Simulation summary

Q: What does r2SCAN+U give for Fe₂P₅O₁₆ (No. 13)?
A: The crystallographic density D_x is 2.73 g/cm3.

Task: estimate the r2SCAN result for Ti₄VRh₃ (No. 139).
Answer: DOS(E_F) 0.37 per eV per atom

Task: estimate the r2SCAN+rVV10 result for Ta₃CSe₃ (No. 148).
Answer: electronic density of states N(E_F) with SO coupling 0.41 per eV per atom

Task: estimate the r2SCAN result for Ca₂P₂O₇ (No. 12).
Answer: bulk modulus B 99 GPa

Q: What does r2SCAN with hybrid band edges give for amorphous Si0.9Ba0.1O1.38N0.35 on GaN (remark: a learned potential made the glass)?
A: The valence-band edge of GaN above that of Si₀.₉Ba₀.₁O₁.₃₈N₀.₃₅ is 0.363 eV.

Task: estimate the r2SCAN result for RbB₃O₅ (No. 19).
Answer: powder SHG coefficient 0.07 pm/V, d_max for E(2ω) ∥ E(ω) 0.09 pm/V and Miller's ratio 0.029 pm/V

Task: estimate the HSE06 result for HfMo₃O₈ (No. 186).
Answer: calculated band gap E_g 2.18 eV

Task: estimate the r2SCAN result for Mg4MnPt5 (P4/mmm) (remark: metallic, and in good metals electrons carry most of the heat).
Answer: bulk/shear modulus ratio 2.07, longitudinal sound velocity 4.41 km s⁻¹, shear wave velocity 2.39 km s⁻¹, Debye-averaged speed of sound 2.67 km s⁻¹, Debye temperature T_D 320 K and κ_ph,min 0.83 W/(m·K)

Task: estimate the HSE06 result for SrPdPuSe₃ (No. 63).
Answer: calculated band gap E_g 0.00 eV

Q: What does r2SCAN+rVV10 with HSE06 band edges give for P4/ncc Sr3SiO5(101) on Fm-3m Cs2PtCl6(111)?
A: The valence-band edge of Sr₃SiO₅ above that of Cs₂PtCl₆ is 1.49 eV and the conduction-band edge of Sr₃SiO₅ above that of Cs₂PtCl₆ is 3.94 eV.

Task: estimate the r2SCAN+rVV10 result for LaVSb₃ (No. 57).
Answer: DOS(E_F) 0.40 per eV per atom

Q: What does RPA+ on HSE06's orbitals give for zirconium hopping between interstitial positions in zincblende BN (q = +2) (remark: this method missed its lab check)?
A: The energy barrier for migration in three dimensions is 3.58 eV.